First-principles data

Formula, Space group, Functional, Result
SrAl2Ge2, P-3m1, r2SCAN, average Bader charge of Sr 1.39 e; average Bader charge of Al 1.75 e; average Bader charge of Ge -2.44 e
cubic MgAg7, No. 225, r2SCAN, average Bader charge of Mg 1.55 e; average Bader charge of Ag -0.22 e
orthorhombic Rb2CuAgH4, No. 70, r2SCAN, average Bader charge of Rb 0.79 e; average Bader charge of Cu 0.21 e; average Bader charge of Ag 0.01 e; average Bader charge of H -0.45 e
tetragonal PdAgAl2, No. 123, r2SCAN, average Bader charge of Pd -1.97 e; average Bader charge of Ag -1.12 e; average Bader charge of Al 1.55 e
rhombohedral RbNdTe2, No. 166, r2SCAN+rVV10, average Bader charge of Rb 0.78 e; average Bader charge of Nd 1.79 e; average Bader charge of Te -1.28 e
triclinic C30H38N6O2, No. 2, r2SCAN+rVV10, average Bader charge of C 0.29 e; average Bader charge of H 0.03 e; average Bader charge of O -1.17 e; average Bader charge of N -1.28 e
rhombohedral MgV(CO3)2, No. 148, r2SCAN+U, average Bader charge of Mg 1.78 e; average Bader charge of V 1.59 e; average Bader charge of C 2.39 e; average Bader charge of O -1.36 e
YRhGe, Pnma, r2SCAN, average Bader charge of Y 1.68 e; average Bader charge of Rh -1.10 e; average Bader charge of Ge -0.59 e
monoclinic Sr2La2MgTi3O12, No. 14, r2SCAN, average Bader charge of Sr 1.62 e; average Bader charge of La 2.14 e; average Bader charge of Mg 1.75 e; average Bader charge of Ti 2.33 e; average Bader charge of O -1.35 e
Sr4Ca4CuCo7O24, Cm, r2SCAN+U, average Bader charge of Sr 1.62 e; average Bader charge of Ca 1.63 e; average Bader charge of Cu 1.39 e; average Bader charge of Co 1.76 e; average Bader charge of O -1.11 e
orthorhombic Cu7Zn2Ga2, No. 44, r2SCAN, average Bader charge of Cu -0.09 e; average Bader charge of Zn 0.15 e; average Bader charge of Ga 0.15 e
orthorhombic Mg3Ni4As4, No. 71, r2SCAN, average Bader charge of Mg 1.66 e; average Bader charge of Ni -0.16 e; average Bader charge of As -1.08 e